DFT results

formula; symmetry; system; functional; remark; result
tetragonal ZrCoAl5; P4/mmm; -; DFT (r2SCAN); -; "wavelength of the reflectance dip 520 nm; minimum reflectance of the dip 44 %"
monoclinic C16H24Cl4CuN2; C2; -; r2SCAN+rVV10; -; "electron occupation of the 2p subshell per nitrogen atom 3.9; nitrogen 2p band centre (filled states only, valence band top at zero) -7.80 eV; electron occupation of the 1s subshell per hydrogen atom 0.6; hydrogen 1s band centre (filled states only, valence band top at zero) -5.91 eV; electron occupation of the 3d subshell per copper atom 9.4; copper 3d band centre (filled states only, valence band top at zero) -2.01 eV"
orthorhombic TlNiTcF6; Imma; -; r2SCAN+U; -; "minimum nickel–fluorine bond distance d_min 1.96 Å; minimum technetium–fluorine bond distance d_min 2.00 Å; minimum thallium–fluorine bond distance d_min 2.70 Å"
andalusite (Al2SiO5); -; Ti_Al defect, 4e (0, 0, 0.24); r2SCAN with HSE06 band edges; -; "zero-phonon line for hole capture in charge state 0 3.95 eV; relaxation energy E_rel (hole capture, initial charge 0) 1.23 eV; mean phonon energy Eph for capture of a hole by the 0 charge state 89 meV; S (Huang–Rhys, lower bound) for h⁺ capture at q = 0 13.9; classical NMP hole-capture barrier (initial charge state 0) 1.50 eV; vertical emission energy for radiative hole capture by the 0 state 2.72 eV"
BaHf0.5Sn0.5O3–BaZr0.5Sn0.5O3 heterointerface (substrate: BaHf0.5Sn0.5O3(001)); -; -; a dielectric-dependent hybrid+SOC; this method failed a lab check: barrier for electrons; conduction band step from the first layer to the second layer 0.069 eV
triclinic C6H8Li2O4; P-1; -; r2SCAN+rVV10; -; "G 9.2 GPa; Young's modulus 23.2 GPa; Poisson's ratio (μ) 0.26; density 1.51 g/cm3; bulk modulus −V(∂P/∂V) 15.2 GPa; universal elastic anisotropy (AU) 1.3"
B2 HoCd(211) slab; -; -; DFT (r2SCAN); -; surface energy 1.2 J/m^2
rhombohedral platinum monoboride (PtB); R-3m; -; DFT (r2SCAN); -; "N_5d(EF) of Pt in states/(eV·Pt atom) 0.18; N_2p(EF) of B in states/(eV·B atom) 0.12"
triclinic C18H36F6N4NiO6S4; P-1; -; r2SCAN+rVV10; -; me* 43.00 m_e
cubic BaMnGa3; Pm-3m; -; DFT (r2SCAN); -; "Drude plasma frequency 1.50 eV; root-mean-square Fermi velocity 4.94 ×10⁵ m/s; ρ0λ product 110 ×10⁻¹⁶ Ω m²"
HfC(100) on top of NbO(100); -; -; r2SCAN+rVV10; -; "work of interfacial separation 2.87 J/m^2; shortest nearest-neighbour distance across the interface 2.22 Å; ΔΦ (film relative to the substrate) 1.25 eV"
TlCr2Cl6; P21/m; -; hybrid DFT (HSE06); -; theoretical energy gap 0.3 eV